Crystal & Symmetry & Functional & Remark & Result \\
\hline
WMoAl4 & F222, no. 22 & EAM (force field) & doubtful: it relaxed to a cell whose proportions differ from the given one's by over 8% & cell volume 393.2 Å³; number of formula units Z 4 \\
SrAl2SnO6 & I-42m, no. 121 & DFT-r2SCAN & - & cell volume V (Z = 2) 206.5 Å³ \\
HfZrF8 & C2, no. 5 & rev-vdW-DF2 & - & unit cell volume (20 atoms) 229.8 Å³ \\
fluorite-type PtSn2 & Fm-3m & r2SCAN+rVV10 & - & cell volume V (Z = 4) 269.0 Å³; volume per atom 22.41 Å³ \\
TaRu2In & Fm-3m, no. 225 & PET-OMat-S (machine-learned potential) & - & unit-cell volume (Z = 4) 259.0 Å³ \\
Cd5S4Br2 & P-4m2, no. 115 & HSE06+D3 & - & volume of the unit cell 292.3 Å³; number of formula units Z 1 \\
Nb3W & Fm-3m, no. 225 & DFT-PBEsol & - & unit-cell volume 270.1 Å³; number of formula units Z 4 \\
Zn2ZrO4 & Pnnm, no. 58 & DFT-r2SCAN & - & volume of the conventional unit cell (14 atoms) 168.7 Å³ \\
L10 CuAu & - & DFT-r2SCAN & - & cell volume V 29.06 Å³; number of atoms in the cell 2 \\
BaAl2Se4 & Cccm, no. 66 & r2SCAN+rVV10 & - & unit cell volume 800.2 Å³; number of atoms in the cell 28 \\
BiVO4 & P3221 & DFT-r2SCAN & - & unit cell volume (Z = 3) 318.1 Å³; volume per atom 17.67 Å³ \\
TiFe & Pm-3m & AM05 & - & conventional cell volume (Z = 1) 24.74 Å³ \\
BaHgGe & P63/mmc & DFT-r2SCAN & - & volume of the conventional unit cell 182.6 Å³; number of formula units Z 2 \\
K2HgSnTe4 & I-42m & r2SCAN+rVV10 & - & unit cell volume 540.0 Å³; number of atoms in the cell 16; volume per atom 33.75 Å³ \\
bismuth orthoborate (BiBO3) & P21/c, no. 14 & DFT-HSE06 & - & unit cell volume (20 atoms) 266.2 Å³; volume per atom 13.31 Å³ \\
HfN & P63/mmc & revPBE & - & unit cell volume 47.77 Å³; number of formula units Z 2 \\